crystal & space group & functional & hole mass within layers [m_e] & hole density of states mass [m_e] & effective density of valence states at 300 K [per cm³] & distance to the next valence band of its spin [eV] & distance to the valence top of the other spin [eV] \\
\hline
CoTa$_2$F$_{12}$ & P$\bar{1}$ & r2SCAN+U+rVV10 & 15 & 11 & 8.6e+20 & 0.00 & 1.06 \\